DFT results

copper(I) tetrachloroaluminate (I-4, #82)
functional: r²SCAN+rVV10
unit-cell volume: 279.7 Å³
number of atoms in the cell: 12

strontium gallium tantalate (I4/m, #87)
functional: r2SCAN
unit-cell volume: 245.6 Å³
number of atoms in the cell: 20

rhombohedral Sb2Te3 (R-3m)
functional: PET-OMat-S+D3(BJ) (machine-learned potential)
unit-cell volume (hexagonal axes, Z = 3): 479.0 Å³

ZnSO<sub>4</sub>·7H<sub>2</sub>O (P2<sub>1</sub>2<sub>1</sub>2<sub>1</sub>, #19)
functional: LAK
unit-cell volume (108 atoms): 947.2 Å³

spinel CuS<sub>4</sub>Zr<sub>2</sub>
functional: r2SCAN
unit-cell volume: 1126 Å³
number of atoms in the cell: 56

1T-SnSe2 (P-3m1)
functional: r²SCAN+rVV10
unit-cell volume (Z = 1): 79.16 Å³

PtSiGe (Imma)
functional: MACE-MPA-0 (machine-learned potential)
unit-cell volume: 422.1 Å³
number of formula units Z: 8

NTi<sub>5</sub>Zr (Cm, #8)
functional: PET-OMat-S (machine-learned potential)
unit-cell volume (Z = 2): 228.6 Å³

rock-salt strontium sulphide
functional: r2SCAN
unit-cell volume (8 atoms): 221.1 Å³

As<sub>2</sub>Cl<sub>8</sub>O<sub>3</sub>Te<sub>2</sub> (P-3, #147)
functional: r²SCAN+rVV10
unit-cell volume: 1654 Å³
number of atoms in the cell: 60

InNaS<sub>2</sub> (R-3m, #166)
functional: LDA
unit-cell volume (hexagonal axes): 242.2 Å³
number of atoms in the cell: 12

Hg<sub>4</sub>S<sub>2</sub>SeTe (Fmm2, #42)
functional: PBEsol
unit-cell volume: 783.7 Å³
number of formula units Z: 4

Zr5Sb3N (P63/mcm)
functional: r2SCAN
unit-cell volume: 354.6 Å³
number of atoms in the cell: 18

GePdPt (F-43m, #216)
functional: PET-OMat-S (machine-learned potential)
unit-cell volume: 203.4 Å³
number of formula units Z: 4
volume per atom: 16.95 Å³

NbS<sub>4</sub>Sn (C2/m, #12)
functional: PBE+D3(BJ)
unit-cell volume (24 atoms): 504.4 Å³

beta-GaS (P63/mmc)
functional: LDA
unit-cell volume (Z = 4): 166.9 Å³

Cs<sub>3</sub>HgSn<sub>4</sub> (Pmmn, #59)
functional: r2SCAN
unit-cell volume (Z = 2): 710.7 Å³

PtS<sub>4</sub>Se<sub>2</sub>Sn<sub>2</sub> (P3m1, #156)
functional: rVV10
unit-cell volume: 207.2 Å³
number of formula units Z: 1
volume per atom: 23.03 Å³

B2 PtMn (Pm-3m)
functional: WC
remark: not the ground state
unit-cell volume: 29.28 Å³
number of formula units Z: 1
volume per atom: 14.64 Å³

Cs<sub>2</sub>O<sub>4</sub>Zn<sub>3</sub> (Ibam, #72)
functional: r2SCAN
unit-cell volume (36 atoms): 616.3 Å³

At<sub>3</sub>Sb (R-3, #148)
functional: LDA
unit-cell volume (hexagonal axes): 973.1 Å³
number of atoms in the cell: 24

Ba<sub>2</sub>OP<sub>2</sub>Sc<sub>2</sub> (I4/mmm, #139)
functional: r²SCAN-L
unit-cell volume (Z = 2): 382.5 Å³

sulphur dioxide (P2<sub>1</sub>2<sub>1</sub>2<sub>1</sub>, #19)
functional: PET-OMat-S+D3(BJ) (machine-learned potential)
unit-cell volume: 212.9 Å³
number of formula units Z: 4

AlCoFe<sub>6</sub> (P4/mmm, #123)
functional: r2SCAN
unit-cell volume: 94.80 Å³
number of atoms in the cell: 8

Ge<sub>5</sub>Sn<sub>3</sub> (Amm2, #38)
functional: PET-OMat-S (machine-learned potential)
unit-cell volume: 457.4 Å³
number of atoms in the cell: 16

Sc2TiIr3 (P2/m)
functional: r2SCAN
unit-cell volume (6 atoms): 96.22 Å³

GdNiSb (P6<sub>3</sub>/mmc, #194)
functional: PBE
unit-cell volume (Z = 2): 130.8 Å³

GaInNi<sub>4</sub>Zn<sub>2</sub> (Pmmm, #47)
functional: PBEsol
unit-cell volume: 99.91 Å³
number of formula units Z: 1

MnNi<sub>5</sub> (Cmmm, #65)
functional: r2SCAN
unit-cell volume (12 atoms): 131.5 Å³
volume per atom: 10.96 Å³

zinc-blende ZnO
functional: vdW-DF
unit-cell volume (8 atoms): 102.9 Å³

AlCSiTa (R3m, #160)
functional: r2SCAN
unit-cell volume (hexagonal axes): 157.7 Å³
number of formula units Z: 3

PPt<sub>4</sub>Si (R-3m, #166)
functional: TM
unit-cell volume (hexagonal axes, 18 atoms): 274.9 Å³
volume per atom: 15.27 Å³